First-principles data

Q: What does r2SCAN+rVV10 give for ZrTa2SnSe8 in P2/m (+2% uniaxial strain along [010]) (remark: doubtful: two programs disagree under rev-vdW-DF2)?
A: The cell length c is 9.069 Å and the mean transverse normal strain is -0.089 %.